Experimentally, unstrained SnS2 (CdI2 type (C6), P-3m1) has a smallest direct gap of 2.88 eV (direct transition, optical absorption). With HSE06@PBE, we obtain for 2H-SnS2 (P-3m1) (+1.6% biaxial strain in the (0001) plane, other dimensions held) a calculated smallest direct gap of 2.217 eV.